Simulation summary

ScTiN₂ [R3̄m], neutral Sc monovacancy, 28-atom cell, from the pure elements
functional: MACE-MPA-0 (machine-learned potential)
defect formation energy: 4.1 eV